Calculated properties

According to PET-OMAD-S+D3(BJ) (machine-learned potential), CuF3 (copper trifluoride) (R-3c) has a cell volume (hexagonal axes) of 275.3 Å³ and a number of formula units Z of 6.

At the HSE level, CdGa2 (I4/mmm) (remark: doubtful: it relaxed to a cell whose proportions differ from the given one's by over 8%) shows a unit cell volume (6 atoms) of 120.7 Å³ and a volume per atom of 20.12 Å³.